With diffusion Monte Carlo on cohesion (with LDA's fixed nodes, against r2SCAN), we obtain for Ca4Al6O13 [I-43m] a correction by diffusion Monte Carlo to the cohesive energy of -0.03 eV per atom.

With HSE06, we obtain for ScTiCu [Cmmm, orthorhombic] a calculated band gap of 0.00 eV.